First-principles data

r2SCAN+rVV10 predicts that Ca3Pd2Sb4 (C2/m, #12) has a density of states at the Fermi energy including spin-orbit interaction of 0.42 per eV per atom.
DFT-r2SCAN predicts that Y3RhIr2InSn2 (Amm2) has an ε_1 at 633 nm of 5.5 and an ε_2 at 633 nm of 13.
r2SCAN+rVV10 gives the tetragonal zirconia-structured HfO2(101)–Ni(111) interface an interface spacing of 1.64 Å.
r2SCAN shifted to the HSE06 gap gives ThV2O7·2H2O (P-1, #2) a long-wavelength refractive index of 1.93, a high-frequency dielectric constant of 3.71, a real part of the complex refractive index at 589 nm of 1.97, a zero-frequency electronic birefringence Δn(0) of 0.103, a Δn(589 nm) of 0.108 and a reciprocal dispersive power of 26.
SevenNet-l3i5 (machine-learned potential) gives KCuTe (Cmcm) (remark: doubtful: it relaxed to a cell whose proportions differ from the given one's by over 8%; without LO-TO splitting) a top zone-centre optical mode of 274 cm-1.
DFT-HSE06 predicts that a nickel-on-copper substitution (Ni_{Cu}) in Sc4ZrCu (P4/mmm, #123) (1/4 substitution) has a N(E) within ~0.4 eV of E_F of 0.841 states/eV per atom.
r2SCAN+rVV10 gives tetragonal PbTiO3(100) with a hexagonal Hf(0001) overlayer (remark: this method failed a lab check: work of separation) a separation work of 3.15 J/m².
DFT-r2SCAN predicts that Mg7Al3 (C2/m) has a minimum magnesium–aluminum bond distance d_min of 2.95 Å and a shortest Mg–Mg distance of 3.04 Å.
r2SCAN+rVV10 predicts that Sc3I7Cl (Cm, #8) has a minimum scandium–chlorine bond distance d_min of 2.63 Å and a minimum scandium–iodine bond distance d_min of 2.86 Å.
ensemble Monte Carlo (on r2SCAN's valleys corrected by HSE06) gives ordered Mg0.5Cd0.5SiP2 (I-4, #82) a v_drift (electrons, F = 100 kV/cm) of 1.19 10⁷ cm/s.
DFT-r2SCAN gives Na3Pu2SnS6 (C2/m, #12) a local magnetic moment on Pu of 4.43 Bohr magnetons.
AM05 gives Au4MnTe4 (I-42m, #121) a magnetization M of 0.4 μB/atom.
r2SCAN+rVV10 gives the (110) surface of Rb2Cd2Si2O7 (C2/c) a surface energy γ of 0.7 J/m².
r2SCAN+U predicts that PuTiO3Cl (C2/m, #12) has a computed minimum direct band gap of 1.33 eV and a computed band gap with SOC of 1.07 eV.
DFT-r2SCAN predicts that Ba2(C3O3N3)(OCN) (P-1, #2) has an ω_max of 2271 cm-1, a highest zone-centre LO frequency of 2267 cm-1, a centroid of the phonon DOS of 613 cm-1, a Debye temperature Θ_D based on the mean phonon frequency ⟨ω⟩ of 1177 K, a largest gap in the phonon spectrum of 660 cm-1 and an E_ZPE of 114.1 meV atom⁻¹.
DFT-r2SCAN predicts that SrPd3Al2 (Cmcm) has a plasma frequency of 3.70 eV, a square root of the mean-square Fermi velocity of 5.01 ×10⁵ m/s, a λ × ρ_0 of 19.4 ×10⁻¹⁶ Ω m², a plasma frequency along the direction where it is lowest of 2.94 eV, a max. plasma freq. of 4.09 eV and a product of resistivity and electron mean free path along the most favourable axis of 16.6 ×10⁻¹⁶ Ω m².